Simulation summary

FeHfZn2 [P3m1] by DFT (r2SCAN) (remark: the magnetic order is undecided) → magnetic moment 0.36 μB/atom
ordered ReS0.5Se1.5 [P3m1] by DFT-LDA (remark: doubtful: it relaxed to a cell whose proportions differ from the given one's by over 8%) → volume 18.0 Å³/atom
La2Mg4NiPd [Amm2] by DFT (r2SCAN) → quadrupole coupling size (Pd) 215 MHz, highest NQR line (Pd) 60.7 MHz
MgOSc2 [R3m] by DFT (PBEsol) → density of states within about 0.2 eV of the Fermi level 0.726 states/eV per atom, mean Fermi velocity 2.686 10⁵ m/s, shear modulus (Hill average) 22.00 GPa, Young's modulus (Hill average) 60.50 GPa, elastic constant C11 151.0 GPa, elastic constant C12 62.22 GPa
hexagonal InNi3, Ga(In), 1 in 6 by mBEEF → density of states within about 0.4 eV of the Fermi level 0.689 states/eV per atom, spin polarisation near the Fermi level -42.19 %, net spin moment of the cell 6.639 μB, largest spin moment on one atom 0.428 μB
NbSe4Sn2Ta [P-6m2] by DFT (r2SCAN) → states at Fermi level with spin-orbit coupling 0.31 per eV per atom
DyNiSn [P-62m] by DFT (r2SCAN) → unscreened plasma energy of free electrons 2.89 eV, least unscreened plasma energy over polarisations 2.42 eV, lowest plasmon 14.69 eV, plasmonic quality −ε1/ε2 at 633 nm 0.01, sunlight absorbed by an opaque piece 46 %, daylight through a 10 nm film 27 %
ordered Ti2Ta0.5Nb0.5 [P-1] by DFT (r2SCAN) → mean Bader charge (Ti) 0.57 e, mean Bader charge (Ta) -1.52 e, mean Bader charge (Nb) -0.78 e
wurtz-kesterite Ag2CdS4Sn by HSE06 + spin-orbit coupling → undoped conductivity over relaxation time (900 K) 0.00034 ×10¹⁸ per Ω m s
Ba4Pd3ThO12 [R-3m] by r2SCAN shifted to the HSE06 gap → refractive index at 589 nm (across c) 2.36, refractive index at 589 nm (along c) 2.52
C17H22O5S [P1], at 6 GPa by r2SCAN+D3(BJ) (remark: doubtful: the cell isn't fully relaxed) → calculated smallest direct gap 3.378 eV
AlHf2Pt9 [P4/mmm] by DFT (r2SCAN) → unscreened plasma energy of free electrons 2.85 eV, least unscreened plasma energy over polarisations 2.51 eV, sunlight absorbed by an opaque piece 45 %, daylight through a 10 nm film 13 %, width of hyperbolic range 0.00 eV, mean interband ε2 from 800 to 2500 nm 22
Pd7ScSi2 [I4/mmm] by DFT (r2SCAN) → electrons per atom (filled shells, Sc 3d) 1.7, band centre from the Fermi level (filled shells, Sc 3d) -2.76 eV, electrons per atom (filled shells, Pd 4d) 9.3, band centre from the Fermi level (filled shells, Pd 4d) -3.51 eV, electrons per atom (filled shells, Si 3p) 2.7, band centre from the Fermi level (filled shells, Si 3p) -4.53 eV
Cr3Li4O16Ti2V3 [P1] by r2SCAN+U → volume 9.8 Å³/atom
B2BaO6Sc [R-3], -2% uniaxial strain along [1-100] by r2SCAN-L → density of states within about 0.2 eV of the Fermi level 0.519 states/eV per atom
CaGe2LaPt5 [P4/mmm] by DFT (r2SCAN) → permittivity at 633 nm (ε1) -7.4, permittivity at 633 nm (ε2) 28